Calculated properties

With r2SCAN, we obtain for a random solid solution of Zn<sub>x</sub>Pt<sub>1−x</sub>O (x = 0.938) in P6<sub>3</sub>mc (remark: The cell didn't keep the structure that is given, since its atoms moved up to 1.2 Å from their sites, so its values are those of a distorted form) an E<sub>mix</sub> of 20.5 meV per atom, an interaction parameter of mixing Ω<sub>mix</sub> of 0.699 eV per shared site, a theoretical density of 6.26 g/cm³ and an excess volume relative to Vegard's law of -0.1 %. With r2SCAN, we obtain for YAg5Zn7 in Imm2 a ρλ along the worst axis of 16.9 ×10⁻¹⁶ Ω m². With r2SCAN, we obtain for Pa<sub>2</sub>VF<sub>11</sub> (protactinium vanadium fluoride) in C2/c a mean atoms-in-molecules (AIM) basin volume for Pa of 16.8 Å³, a mean atoms-in-molecules (AIM) basin volume for V of 9.4 Å³ and a mean atoms-in-molecules (AIM) basin volume for F of 15.8 Å³. Calculations on NaUI4 in C2/m with r2SCAN+rVV10 yield a shortest U–I distance of 3.09 Å and a shortest Na–I distance of 3.17 Å. Calculations on C<sub>8</sub>H<sub>15</sub>Cl<sub>3</sub>HgN<sub>2</sub> in Cc with r2SCAN+rVV10 shifted to the HSE06 gap yield a photon energy at which the direct absorption coefficient reaches 1 μm⁻¹ of 4.49 eV, a calculated excess of the optical onset over the energy gap of 0.02 eV, a photon energy at which the direct absorption coefficient reaches 10 μm⁻¹ of 4.85 eV, a direct-transition absorption coefficient α(589 nm) of 0.00 per μm and an ideal solar cell efficiency η (thickness L = 0.5 μm, direct absorption) of 0.0 %. Calculations on Mg<sub>7</sub>Pt<sub>2</sub>Au<sub>2</sub> intermetallic in Imm2 with r2SCAN yield an elastic stiffness constant C<sub>44</sub> of 32.4 GPa, an elastic stiffness constant C<sub>55</sub> of 41.1 GPa and an elastic stiffness constant C<sub>66</sub> of 50.2 GPa. Calculations on Fe3 O24 P6 W1 in R3 with r2SCAN+U yield a modulus of rigidity of 36.8 GPa, a modulus of elasticity in tension of 86.0 GPa, a transverse contraction ratio of 0.17, a theoretical density of 3.36 g/cm³, a bulk modulus B of 43.2 GPa and an elastic anisotropy (universal index) of 0.67. With r2SCAN, we obtain for gamma-MoNi<sub>3</sub> a net spin moment of 0.00 μB per atom. With r2SCAN, we obtain for Ta<sub>4</sub>Ru<sub>5</sub>Rh intermetallic in C2/m an imaginary part of the dielectric constant due to interband transitions at 0.5 eV of 38, an imaginary part of the dielectric constant due to interband transitions at 0.75 eV of 36, an imaginary part of the dielectric constant due to interband transitions at 1 eV of 33, an imaginary part of the dielectric constant due to interband transitions at 1.25 eV of 31, an imaginary part of the dielectric constant due to interband transitions at 1.5 eV of 31 and an imaginary part of the dielectric constant due to interband transitions at 2 eV of 31. Calculations on a film of hexagonal niobium disilicide (10-11) on orthorhombic beryllium silicon nitride (010) with r2SCAN+rVV10 (remark: this method failed a lab check: work of separation) yield an interfacial work of separation of 2.16 J/m^2. Calculations on CaBeB<sub>14</sub> (calcium beryllium boride) in Imma with r2SCAN yield an effective hole mass parallel to a of 0.40 mₑ, a hole effective mass along [010] of 0.53 mₑ and an effective hole mass along the crystallographic c axis of 1.0 mₑ. With r2SCAN, we obtain for Cr3Si-type trimolybdenum silicide (at T = 600 K) (remark: metallic, and in good metals electrons carry most of the heat; by r2SCAN, their part is 56 W/(m K) at 300 K; the lattice part leaves out scattering by electrons, so may be too high) a κ<sub>ph</sub> of 21 W m⁻¹ K⁻¹, a lattice thermal conductivity κ<sub>l</sub> in the absence of isotopic disorder of 25 W m⁻¹ K⁻¹, a phonon thermal conductivity for a grain size of 100 nm of 14 W m⁻¹ K⁻¹, a phonon thermal diffusivity of 7.6 mm²/s, a C<sub>V</sub> of 2.76 MJ/(m³ K) and a heat-capacity-weighted anharmonic linewidth-to-frequency ratio in percent of 0.66.